Zn2In2GaGe (P-1), P-1 order with 33% unlike pairs by SOGGA (remark: doubtful: it includes the strain energy of another functional's geometry) -> relative energy vs. P1 ordering 1.094 meV/atom